AlTaO4 in P21; PBEsol; unit cell volume (Z = 2) 117.7 Å³; volume per atom 9.812 Å³
Y2HfSiO7 in Cm; r2SCAN+rVV10; unit cell volume 315.8 Å³; number of formula units Z 2; volume per atom 14.36 Å³